chalcopyrite CdSiAs2 (#122) by PBEsol (remark: of the electrons alone, at long wavelengths) => n 3.72, optical anisotropy Δn 0.0272
TaRuTe4 (#31) by r2SCAN+rVV10 => ⟨V_Bader⟩(Ru) 16.8 Å3, ⟨V_Bader⟩(Ta) 14.8 Å3, ⟨V_Bader⟩(Te) 31.0 Å3